Computed values

formula & space group & theory & depth of the self-trapped electron's level [eV] & electron self-trapping energy [eV] & self-trapping energy of an electron on a metal or metalloid [eV] \\
\hline
Na2SO3 & P-3, trigonal & DFT-r2SCAN & 4.16 & 1.50 & 0.00 \\